DFT results

According to PBEsol, beta-Ti has a cell volume V of 32.89 Å³ and a number of atoms in the cell of 2.